Sc₃NiCu₂ [Cmmm], +3% biaxial strain in the (001) plane, other dimensions held by GGA-PBEsol (remark: doubtful: two programs disagree under PBEsol) => energy relative to the unstrained cell 19.73 meV/atom
Sn₄Ge₁₀SiC [P1], -0.75% biaxial strain in the (001) plane by r2SCAN meta-GGA => energy relative to the unstrained cell 1.217 meV/atom, mean in-plane stress, positive in tension -1.033 GPa
SrRu₂O₆ [P-31m], +2.25% shear strain between [1-100] and [0001] by DFT-LDA => energy relative to the unstrained cell 0.935 meV/atom, shear stress 1.019 GPa
Cu₂MnSiSe₄ [I-42m], +1.6% biaxial strain in the (001) plane by SevenNet-0 (machine-learned potential) => energy relative to the unstrained cell 1.990 meV/atom, mean in-plane stress, positive in tension 0.909 GPa
RuAsSe [P21], +3% biaxial strain in the (001) plane by r2SCAN-L => energy relative to the unstrained cell 28.61 meV/atom, mean in-plane stress, positive in tension 8.164 GPa
CsRbNaAlH₆ [F-43m], +1% biaxial strain in the (001) plane, other dimensions held by PET-MAD-S 1.6 (machine-learned potential) => energy relative to the unstrained cell 0.521 meV/atom, mean in-plane stress, positive in tension 0.538 GPa
In4SeS3 [Cm], +1% biaxial strain in the (100) plane by rVV10 => energy relative to the unstrained cell 1.317 meV/atom, mean in-plane stress, positive in tension 0.725 GPa
ordered MgHf₀.₅Zr₀.₅N₂ [P2/m], +1.2% biaxial strain in the (010) plane by r2SCAN meta-GGA => energy relative to the unstrained cell 4.349 meV/atom, mean in-plane stress, positive in tension 5.269 GPa
ordered Hf₀.₂₅Ti₀.₇₅O₂ [Immm], +1.6% uniaxial strain along [100] by PET-MAD-S 1.6 (machine-learned potential) => energy relative to the unstrained cell 3.164 meV/atom, uniaxial stress, positive in tension 5.784 GPa
FeCo₃B₄ [Pm], -1.5% uniaxial strain along [010] by PET-OMat-S (machine-learned potential) => energy relative to the unstrained cell 1.569 meV/atom, uniaxial stress, positive in tension -4.257 GPa
In2Al6AsPSb6 [Cm], -4.5% biaxial strain in the (001) plane by GGA-PBEsol => energy relative to the unstrained cell 43.40 meV/atom, mean in-plane stress, positive in tension -5.585 GPa
rosiaite-type lead metaantimonate, +1.5% uniaxial strain along [1-100] by SevenNet-l3i5 (machine-learned potential) => energy relative to the unstrained cell 1.456 meV/atom, uniaxial stress, positive in tension 2.047 GPa
M-type lutetium tantalate, +2% biaxial strain in the (100) plane by PET-OMat-S (machine-learned potential) => energy relative to the unstrained cell 8.978 meV/atom, mean in-plane stress, positive in tension 5.580 GPa
wurtzite indium phosphide [P6₃mc], -0.8% biaxial strain in the (10-10) plane by Vashishta (force field) => energy relative to the unstrained cell 1.246 meV/atom, mean in-plane stress, positive in tension -0.919 GPa
Pd₄Ni [I4/mmm], -2% uniaxial strain along [110] by MACE-MPA-0 (machine-learned potential) => energy relative to the unstrained cell 1.614 meV/atom, uniaxial stress, positive in tension -1.713 GPa
In₈SnPb [C2/m], -2.4% biaxial strain in the (010) plane by HSE06 hybrid DFT (remark: doubtful: the k-mesh, or the interpolation on it, may be too coarse) => energy relative to the unstrained cell 4.696 meV/atom
ordered Ca₂NCl₀.₅I₀.₅ [R-3m], +1.2% biaxial strain in the (11-20) plane by r2SCAN+D4 => energy relative to the unstrained cell 2.365 meV/atom, mean in-plane stress, positive in tension 1.498 GPa
B4 zinc oxide, -2% biaxial strain in the (10-10) plane by PET-OMAD-S (machine-learned potential) => energy relative to the unstrained cell 5.277 meV/atom, mean in-plane stress, positive in tension -3.521 GPa
ordered Sn₀.₅Si₃.₅Ge₃C [R3m], +1.6% biaxial strain in the (0001) plane, other dimensions held by GGA-PBEsol => energy relative to the unstrained cell 6.134 meV/atom, mean in-plane stress, positive in tension 3.195 GPa
monoclinic magnesium tungstate, -1.5% uniaxial strain along [010] by TM => energy relative to the unstrained cell 1.449 meV/atom, uniaxial stress, positive in tension -2.622 GPa
SbTe5 [P2/m], +2% biaxial strain in the (001) plane by HSE06 hybrid DFT => energy relative to the unstrained cell 3.146 meV/atom, mean in-plane stress, positive in tension 0.810 GPa
SiSSe [C2/m], -4.5% biaxial strain in the (001) plane by vdW-DF3-opt1 (remark: doubtful: it relaxed to a cell whose proportions differ from the given one's by over 8%) => energy relative to the unstrained cell 27.76 meV/atom, mean in-plane stress, positive in tension -4.251 GPa
Al₆P₅As [C222], +2.4% uniaxial strain along [010] by GFN1-xTB (tight binding) => energy relative to the unstrained cell 2.557 meV/atom, uniaxial stress, positive in tension 1.629 GPa
nitrogen (N) [C2/c], -2% uniaxial strain along [001] by r2SCAN+D3(BJ) => energy relative to the unstrained cell 0.098 meV/atom, uniaxial stress, positive in tension -0.079 GPa